Simulation summary

HSEsol run on BaCuP [P6₃/mmc] finished: volume per atom = 23 Å³ per atom